Computed values

zinc scandium oxide Zn2Sc2O5 (R3m)
functional: r²SCAN
highest longitudinal piezoelectric constant e: 0.16 C/m²
maximum longitudinal piezoelectric coefficient d33*: 0.9 pC/N
maximum shear piezoelectric coefficient d: 1.3 pC/N
magnitude of dh: 0.1 pC/N
longitudinal piezoelectric g constant maximised over direction: 6.7 mV m/N
max. coupling kt²: 0.1 %